Within r2SCAN+rVV10, CsAg3ZrTe4 in P21/m is found to have an E<sub>hull</sub> of 16 meV/atom, a cohesive energy of 3.58 eV per atom, a mass per unit volume of 5.90 g/cc and a heat of formation with spin-orbit effects included of -0.652 eV per atom.

Within r²SCAN, La<sub>2</sub>Rh<sub>3</sub>PtSi<sub>4</sub> in P-4m2, tetragonal is found to have a per-atom electron population of the occupied La(5d) states of 2.2, an occupied La 5d band center relative to the Fermi level of -2.81 eV, a per-atom electron population of the occupied La(4f) states of 0.2, an occupied La 4f band center relative to the Fermi level of -2.05 eV, a per-atom electron population of the occupied Rh(4d) states of 8.4 and an occupied Rh 4d band center relative to the Fermi level of -3.00 eV.

Within r2SCAN + spin-orbit coupling, YAM (Y<sub>4</sub>Al<sub>2</sub>O<sub>9</sub>) is found to have a spin-splitting energy ΔE (VB) of 0.00 meV, a valence-band spin-splitting coefficient α of 0.00 eV Å, a conduction-band spin splitting Δ<sub>c</sub> of 0.00 meV and a conduction-band spin-splitting coefficient α of 0.00 eV Å.

Within r2SCAN+rVV10, CuSI in C2/m, monoclinic is found to have an atomic volume of 25.3 Å3/atom.

Within HSE06, LiTlPb<sub>2</sub>Cl<sub>6</sub> in R3, rhombohedral is found to have a calculated band gap E<sub>g</sub> of 4.12 eV.

In<sub>5</sub>Al<sub>2</sub>As<sub>4</sub>P<sub>3</sub> in R3m, rhombohedral was studied in PBEsol, where its atomic volume equals 25.4 Å3/atom.

Within r2SCAN+D3(BJ), W<sub>3</sub>MoSe<sub>4</sub>Te<sub>4</sub> in Pm, monoclinic is found to have a lattice parameter a of 6.104 Å, a b of 3.384 Å, a cell length c of 13.97 Å, a mass per unit volume of 8.479 g/cc, an average nearest-neighbor distance of 2.622 Å and a conventional-cell β of 90.36 degrees.

Zr<sub>4</sub>GeSi<sub>3</sub> in Pm, monoclinic was studied in r²SCAN, where its worst-axis resistivity scaling figure of merit ρ<sub>0</sub> × λ equals 39.4 ×10⁻¹⁶ Ω m².